Crystal  Space group  Theory  Remark  Result
PbZn$_4$GeO$_8$  No. 12  SevenNet-l3i5+D3(BJ) (machine-learned potential)  -  unit cell volume 325.8 Å³; number of formula units Z 2
PbC$_5$  No. 156  optB88-vdW  -  unit cell volume 58.92 Å³; number of formula units Z 1
Nb$_3$SnGe$_4$  No. 25  GGA-PBEsol  -  unit cell volume 158.9 Å³; number of atoms in the cell 8
Mo$_4$W$_3$Ta  No. 47  r²SCAN  -  unit cell volume (8 atoms) 127.8 Å³
Al$_3$MoTi$_2$  No. 65  GGA-PBEsol  -  unit cell volume (12 atoms) 184.3 Å³
FeNi  No. 8  GGA-PBE  -  unit cell volume (16 atoms) 181.4 Å³; volume per atom 11.34 Å³
ScGa2AlN4  P-42m  GGA-PBEsol  -  unit cell volume (8 atoms) 94.70 Å³
In3Al2P4Sb  R3m  r²SCAN  -  unit cell volume (hexagonal axes) 756.4 Å³; number of atoms in the cell 30
TiZnBi  I4/mmm  DFT-LDA  -  unit cell volume (Z = 4) 232.9 Å³
NiLa$_2$TlO$_6$  No. 14  r²SCAN+U  -  unit cell volume 269.0 Å³; number of atoms in the cell 20; volume per atom 13.45 Å³
ThFe3Al2  Cmmm  r²SCAN  -  unit cell volume (12 atoms) 198.8 Å³
LaPb$_2$Cl$_2$F$_5$  No. 12  r²SCAN+rVV10  -  unit cell volume (Z = 4) 681.6 Å³; volume per atom 17.04 Å³
Al4SiO8  C2/m  GGA-PBEsol  -  unit cell volume (Z = 2) 249.0 Å³
HfZrO$_4$  No. 119  GGA-PBEsol  -  unit cell volume 167.9 Å³; number of formula units Z 2
Ir$_4$SiGe$_3$  No. 8  MACE-MPA-0 (machine-learned potential)  -  unit cell volume 256.6 Å³; number of formula units Z 2
Os$_3$Ru$_4$Nb$_9$  No. 221  GGA-PBE  -  unit cell volume 260.3 Å³; number of formula units Z 1; volume per atom 16.27 Å³
YIr3Ga2  P6/mmm  r²SCAN  -  unit cell volume 102.2 Å³; number of formula units Z 1
Ga$_2$RuNi  No. 123  r²SCAN  -  unit cell volume 51.04 Å³; number of atoms in the cell 4
PbZnCdMgS$_4$  No. 82  GGA-PBEsol  -  unit cell volume 393.2 Å³; number of formula units Z 2
famatinite Cu3SbS4  I-42m  HSEsol  -  unit cell volume (Z = 2) 303.3 Å³
GST-225  No. 8  MACE-MPA-0 (machine-learned potential)  -  unit cell volume 584.6 Å³; number of formula units Z 2
RuZrLiP  No. 216  SCAN+rVV10  -  unit cell volume (16 atoms) 223.3 Å³
Be$_3$BaTe$_4$  No. 40  r²SCAN+rVV10  -  unit cell volume 886.1 Å³; number of atoms in the cell 32; volume per atom 27.69 Å³
Sn$_2$La  No. 227  GGA-PBEsol  -  unit cell volume 663.1 Å³; number of formula units Z 8; volume per atom 27.63 Å³
Au$_4$SrNa  No. 216  r²SCAN  -  unit cell volume 514.8 Å³; number of atoms in the cell 24
InPaO3  Pm-3m  r²SCAN  -  unit cell volume 83.75 Å³; number of formula units Z 1
Al$_2$GaP$_3$  No. 156  SevenNet-0 (machine-learned potential)  -  unit cell volume 125.2 Å³; number of atoms in the cell 6; volume per atom 20.86 Å³
AgAuYMg  No. 216  PET-OMAD-S (machine-learned potential)  -  unit cell volume (16 atoms) 321.8 Å³
Ti$_2$ThN$_4$  No. 33  r²SCAN  -  unit cell volume 392.0 Å³; number of atoms in the cell 28
HfTiO4  I41/amd  DFT-LDA  -  unit cell volume (24 atoms) 278.0 Å³; volume per atom 11.58 Å³
Co$_2$Gd$_2$BC$_3$  No. 1  r²SCAN  doubtful  unit cell volume 100.7 Å³; number of formula units Z 1; volume per atom 12.58 Å³
ordered Cd$_{0.5}$Hg$_{0.5}$S  No. 115  MACE-MPA-0+D3(BJ) (machine-learned potential)  -  unit cell volume (4 atoms) 102.8 Å³